| Crystal | Symmetry | System | Theory | Result |
|---|---|---|---|---|
| InCuSn2 | P4/mmm | - | DFT (LDA) | mean density of states in a window of roughly ±0.2 eV centred on EF 0.406 states/eV per atom |
| MnIr2Ga | Fm-3m | - | DFT (r2SCAN) | mean density of states in a window of roughly ±0.2 eV centred on EF 0.573 states/eV per atom; ⟨vF⟩ 3.499 10⁵ m/s; spin polarization near the Fermi level 86.09 %; largest single-site spin moment (m_max) 3.729 Bohr magnetons |
| MnNb8 | I4/mmm | - | optB88-vdW | mean density of states in a window of roughly ±0.2 eV centred on EF 1.166 states/eV per atom |
| NiPtRu2N | P4/mmm | at 10 GPa | DFT (PBEsol) | mean density of states in a window of roughly ±0.2 eV centred on EF 1.202 states/eV per atom; modulus of rigidity (Hill average) 126.7 GPa; E_Hill 338.6 GPa; elastic stiffness coefficient c11 604.8 GPa; elastic stiffness coefficient c12 240.8 GPa; elastic stiffness coefficient c13 237.3 GPa |